crystal  space group  theory  result
tetragonal ZrPd2Zn  I4/mmm, No. 139  LDA  unit cell volume (Z = 2) 122.1 Å³
α-MoTe2  -  r²SCAN+rVV10  unit cell volume 154.1 Å³; number of formula units Z 2
tetragonal ScGaN2  P4/mmm, No. 123  PBEsol  unit cell volume 41.71 Å³; number of formula units Z 1
ordered Hf0.5Zr0.5O2  P-4m2, No. 115  MACE-MPA-0 (machine-learned potential)  unit cell volume (6 atoms) 69.21 Å³
orthorhombic MgHfBi  Fmmm, No. 69  PET-OMat-S (machine-learned potential)  unit cell volume 597.5 Å³; number of formula units Z 8
Na2ScInI4Br2  P-1  PBEsol  unit cell volume 359.7 Å³; number of formula units Z 1
tetragonal NiMnTi2N4  I-4m2, No. 119  r2SCAN  unit cell volume 149.4 Å³; number of atoms in the cell 16
hexagonal ScAl2  P6/mmm, No. 191  MACE-MPA-0 (machine-learned potential)  unit cell volume (Z = 1) 54.84 Å³
tetragonal Ta7Mo  P4/mmm, No. 123  EAM (force field)  unit cell volume 141.1 Å³; number of formula units Z 1
hexagonal BaAgAs  P63/mmc, No. 194  WC  unit cell volume (Z = 2) 162.3 Å³
orthorhombic NaLi3H4  Cmmm, No. 65  r2SCAN  unit cell volume 153.1 Å³; number of formula units Z 2
α-Sn  Fd-3m, No. 227  r2SCAN  unit cell volume 282.9 Å³; number of atoms in the cell 8
triclinic CsAs4O6F  P1, No. 1  rev-vdW-DF2  unit cell volume 221.5 Å³; number of formula units Z 1
monoclinic Ru2Pd8Ga  C2/m, No. 12  PBEsol  unit cell volume (22 atoms) 313.3 Å³; volume per atom 14.24 Å³
rhombohedral VSnO2  R-3m, No. 166  SevenNet-l3i5 (machine-learned potential)  unit cell volume (hexagonal axes, 12 atoms) 172.2 Å³
InAlCl6  C2  vdW-DF-cx  unit cell volume 397.1 Å³; number of formula units Z 2; volume per atom 24.82 Å³